Computed values

Q: What does r2SCAN give for Mn₂RhCu (Pmm2, #25)?
A: The 3d-projected local density of states at the Fermi level per eV per manganese atom is 0.26, the 4d-projected local density of states at the Fermi level per eV per rhodium atom is 0.48 and the 3d-projected local density of states at the Fermi level per eV per copper atom is 0.096.

Q: What does r2SCAN give for Ca₂PdSi (P2₁/m, #11)?
A: The average volume of calcium atoms by Bader partitioning is 15.7 Å^3, the average volume of palladium atoms by Bader partitioning is 33.6 Å^3 and the average volume of silicon atoms by Bader partitioning is 33.8 Å^3.

Q: What does r²SCAN+rVV10 give for La₄PSe₃ (I4/mmm, #139)?
A: The first-neighbor distance r(La–P) is 2.93 angstrom and the first-neighbor distance r(La–Se) is 3.03 angstrom.

Q: What does r²SCAN + SOC give for mobile holes (h⁺) in Sr₄BiNTe (I4mm, #107) (remark: The undoped crystal's own electrons and holes change the coefficient by 10 μV/K or more up to 10¹⁸ per cm³ at 900 K, and the second set's often at heavier doping and lower temperature too. Those values hang on the gap, and on giving electrons and holes the same relaxation time. r2SCAN usually makes a gap too narrow. HSE06 gives these bands a gap of 0.94 eV)?
A: The thermopower at 300 K for a doping level of 1e+18 cm⁻³ is 410 μV/K, the thermopower at 300 K for a doping level of 1e+19 cm⁻³ is 222 μV/K, the thermopower at 300 K for a doping level of 1e+20 cm⁻³ is 91 μV/K and the thermopower at 300 K for a doping level of 1e+21 cm⁻³ is 35 μV/K.

Task: estimate the r2SCAN result for La₂GeTaN₅ (Cmc2₁, #36).
Answer: VB1–VB2 splitting 0.00 eV

Task: estimate the r2SCAN result for Cu3Sn (P63/mmc).
Answer: ΔH_f 0.03 eV per atom
In experiments on Cu3Sn (phase not stated), the formation enthalpy is -8 kcal/mol.

Q: What does r2SCAN give for the O(1s) photoemission peak of tribarium tungstate (Ba₃WO₆) (Fm-3m, #225) (reference: IrO2, in space group 136)?
A: The binding energy with respect to the top of the valence band is 527.58 eV, the chemical shift of the core level is -2.42 eV, the initial-state CLS is -3.72 eV and the final-state contribution to the CLS is 1.30 eV.

Task: estimate the r2SCAN result for Yb₂CdGe₂ (P4/mbm, #127).
Answer: number of electrons in occupied 5d states per Yb atom 2.0, Yb 5d-band center vs. E_F (occupied states) -3.13 eV, number of electrons in occupied 4f states per Yb atom 13.7, Yb 4f-band center vs. E_F (occupied states) -0.33 eV, number of electrons in occupied 4d states per Cd atom 9.9 and Cd 4d-band center vs. E_F (occupied states) -9.05 eV